Nd2O2(O2) [C2/m], conduction-band electrons by DFT-HSE06 => absolute Seebeck coefficient S(T = 300 K) at doping level N = 1e+18 cm⁻³ -537 μV K⁻¹, absolute Seebeck coefficient S(T = 300 K) at doping level N = 1e+19 cm⁻³ -340 μV K⁻¹, absolute Seebeck coefficient S(T = 300 K) at doping level N = 1e+20 cm⁻³ -157 μV K⁻¹, absolute Seebeck coefficient S(T = 300 K) at doping level N = 1e+21 cm⁻³ -53 μV K⁻¹
C2H5KN3O4PS [P-1], electrons by HSE06 + spin-orbit coupling => absolute Seebeck coefficient S(T = 300 K) at doping level N = 1e+18 cm⁻³ -680 μV K⁻¹, absolute Seebeck coefficient S(T = 300 K) at doping level N = 1e+19 cm⁻³ -482 μV K⁻¹, absolute Seebeck coefficient S(T = 300 K) at doping level N = 1e+20 cm⁻³ -285 μV K⁻¹, absolute Seebeck coefficient S(T = 300 K) at doping level N = 1e+21 cm⁻³ -97 μV K⁻¹
rock-salt CaS, conduction-band electrons by HSE06 + spin-orbit coupling => absolute Seebeck coefficient S(T = 300 K) at doping level N = 1e+18 cm⁻³ -496 μV K⁻¹, absolute Seebeck coefficient S(T = 300 K) at doping level N = 1e+19 cm⁻³ -300 μV K⁻¹, absolute Seebeck coefficient S(T = 300 K) at doping level N = 1e+20 cm⁻³ -124 μV K⁻¹, absolute Seebeck coefficient S(T = 300 K) at doping level N = 1e+21 cm⁻³ -31 μV K⁻¹
Tl2Sr(SeO4)2 [R-3m], conduction-band electrons by HSE06 + spin-orbit coupling => absolute Seebeck coefficient S(T = 300 K) at doping level N = 1e+18 cm⁻³ -532 μV K⁻¹, absolute Seebeck coefficient S(T = 300 K) at doping level N = 1e+19 cm⁻³ -334 μV K⁻¹, absolute Seebeck coefficient S(T = 300 K) at doping level N = 1e+20 cm⁻³ -148 μV K⁻¹, absolute Seebeck coefficient S(T = 300 K) at doping level N = 1e+21 cm⁻³ -68 μV K⁻¹
Sr2Pb [Pnma], holes in the valence band by r2SCAN + spin-orbit coupling (remark: The undoped crystal's own electrons and holes change the coefficient by 10 μV/K or more up to 10¹⁹ per cm³ at 600 K and up to 10²⁰ at 900 K, and the second set's often at heavier doping and lower temperature too. Those values, of which some even have their sign reversed, hang on the gap, and on giving electrons and holes the same relaxation time. r2SCAN usually makes a gap too narrow. HSE06 gives these bands a gap of 0.12 eV) => absolute Seebeck coefficient S(T = 300 K) at doping level N = 1e+18 cm⁻³ 390 μV K⁻¹, absolute Seebeck coefficient S(T = 300 K) at doping level N = 1e+19 cm⁻³ 214 μV K⁻¹, absolute Seebeck coefficient S(T = 300 K) at doping level N = 1e+20 cm⁻³ 91 μV K⁻¹
K2AgVS4 [Fddd], holes in the valence band by HSE06 + spin-orbit coupling => absolute Seebeck coefficient S(T = 300 K) at doping level N = 1e+18 cm⁻³ 586 μV K⁻¹, absolute Seebeck coefficient S(T = 300 K) at doping level N = 1e+19 cm⁻³ 389 μV K⁻¹, absolute Seebeck coefficient S(T = 300 K) at doping level N = 1e+20 cm⁻³ 200 μV K⁻¹, absolute Seebeck coefficient S(T = 300 K) at doping level N = 1e+21 cm⁻³ 62 μV K⁻¹
SrPtGeO5 [C2/c], conduction-band electrons by r2SCAN + spin-orbit coupling (remark: The undoped crystal's own electrons and holes change the coefficient by 10 μV/K or more up to 10¹⁸ per cm³ at 600 K and up to 10¹⁹ at 900 K, and the second set's often at heavier doping and lower temperature too. Those values hang on the gap, and on giving electrons and holes the same relaxation time. r2SCAN usually makes a gap too narrow. HSE06 gives these bands a gap of 1.90 eV) => absolute Seebeck coefficient S(T = 300 K) at doping level N = 1e+18 cm⁻³ -505 μV K⁻¹, absolute Seebeck coefficient S(T = 300 K) at doping level N = 1e+19 cm⁻³ -309 μV K⁻¹, absolute Seebeck coefficient S(T = 300 K) at doping level N = 1e+20 cm⁻³ -133 μV K⁻¹, absolute Seebeck coefficient S(T = 300 K) at doping level N = 1e+21 cm⁻³ -30 μV K⁻¹
ordered Hg0.5Cd0.5Te [P-4m2], holes in the valence band by HSE06 + spin-orbit coupling => absolute Seebeck coefficient S(T = 300 K) at doping level N = 1e+18 cm⁻³ 443 μV K⁻¹, absolute Seebeck coefficient S(T = 300 K) at doping level N = 1e+19 cm⁻³ 250 μV K⁻¹, absolute Seebeck coefficient S(T = 300 K) at doping level N = 1e+20 cm⁻³ 92 μV K⁻¹, absolute Seebeck coefficient S(T = 300 K) at doping level N = 1e+21 cm⁻³ 27 μV K⁻¹
Ca2Zn2As3 [C2/m], holes by HSE06 + spin-orbit coupling => absolute Seebeck coefficient S(T = 300 K) at doping level N = 1e+18 cm⁻³ 488 μV K⁻¹, absolute Seebeck coefficient S(T = 300 K) at doping level N = 1e+19 cm⁻³ 291 μV K⁻¹, absolute Seebeck coefficient S(T = 300 K) at doping level N = 1e+20 cm⁻³ 106 μV K⁻¹, absolute Seebeck coefficient S(T = 300 K) at doping level N = 1e+21 cm⁻³ 12 μV K⁻¹
Ba2SiS4 [P2_1/m], conduction-band electrons by HSE06 + spin-orbit coupling => absolute Seebeck coefficient S(T = 300 K) at doping level N = 1e+18 cm⁻³ -551 μV K⁻¹, absolute Seebeck coefficient S(T = 300 K) at doping level N = 1e+19 cm⁻³ -354 μV K⁻¹, absolute Seebeck coefficient S(T = 300 K) at doping level N = 1e+20 cm⁻³ -173 μV K⁻¹, absolute Seebeck coefficient S(T = 300 K) at doping level N = 1e+21 cm⁻³ -55 μV K⁻¹
Ba2P7Cl [P21/m], electrons by HSE06 + spin-orbit coupling => absolute Seebeck coefficient S(T = 300 K) at doping level N = 1e+18 cm⁻³ -494 μV K⁻¹, absolute Seebeck coefficient S(T = 300 K) at doping level N = 1e+19 cm⁻³ -298 μV K⁻¹, absolute Seebeck coefficient S(T = 300 K) at doping level N = 1e+20 cm⁻³ -125 μV K⁻¹, absolute Seebeck coefficient S(T = 300 K) at doping level N = 1e+21 cm⁻³ -42 μV K⁻¹
AgTaWO6 [R3], conduction-band electrons by HSE06 + spin-orbit coupling => absolute Seebeck coefficient S(T = 300 K) at doping level N = 1e+18 cm⁻³ -593 μV K⁻¹, absolute Seebeck coefficient S(T = 300 K) at doping level N = 1e+19 cm⁻³ -397 μV K⁻¹, absolute Seebeck coefficient S(T = 300 K) at doping level N = 1e+20 cm⁻³ -223 μV K⁻¹, absolute Seebeck coefficient S(T = 300 K) at doping level N = 1e+21 cm⁻³ -100 μV K⁻¹
SrLa2F8 [Cm], holes in the valence band by r2SCAN + spin-orbit coupling => absolute Seebeck coefficient S(T = 300 K) at doping level N = 1e+18 cm⁻³ 698 μV K⁻¹, absolute Seebeck coefficient S(T = 300 K) at doping level N = 1e+19 cm⁻³ 499 μV K⁻¹, absolute Seebeck coefficient S(T = 300 K) at doping level N = 1e+20 cm⁻³ 302 μV K⁻¹, absolute Seebeck coefficient S(T = 300 K) at doping level N = 1e+21 cm⁻³ 122 μV K⁻¹
Sr6YRh(BO3)6 [R-3], conduction-band electrons by r2SCAN + spin-orbit coupling (remark: The electrons are so heavy that they may hop rather than move in bands, which the calculation assumes) => absolute Seebeck coefficient S(T = 300 K) at doping level N = 1e+18 cm⁻³ -756 μV K⁻¹, absolute Seebeck coefficient S(T = 300 K) at doping level N = 1e+19 cm⁻³ -558 μV K⁻¹, absolute Seebeck coefficient S(T = 300 K) at doping level N = 1e+20 cm⁻³ -360 μV K⁻¹, absolute Seebeck coefficient S(T = 300 K) at doping level N = 1e+21 cm⁻³ -164 μV K⁻¹
AgInTe2 [Pna2_1], holes in the valence band by HSE06 + spin-orbit coupling => absolute Seebeck coefficient S(T = 300 K) at doping level N = 1e+18 cm⁻³ 416 μV K⁻¹, absolute Seebeck coefficient S(T = 300 K) at doping level N = 1e+19 cm⁻³ 236 μV K⁻¹, absolute Seebeck coefficient S(T = 300 K) at doping level N = 1e+20 cm⁻³ 102 μV K⁻¹, absolute Seebeck coefficient S(T = 300 K) at doping level N = 1e+21 cm⁻³ 22 μV K⁻¹
LuScO3 [P6_3/mmc], holes in the valence band by r2SCAN + spin-orbit coupling => absolute Seebeck coefficient S(T = 300 K) at doping level N = 1e+18 cm⁻³ 579 μV K⁻¹, absolute Seebeck coefficient S(T = 300 K) at doping level N = 1e+19 cm⁻³ 384 μV K⁻¹, absolute Seebeck coefficient S(T = 300 K) at doping level N = 1e+20 cm⁻³ 214 μV K⁻¹, absolute Seebeck coefficient S(T = 300 K) at doping level N = 1e+21 cm⁻³ 109 μV K⁻¹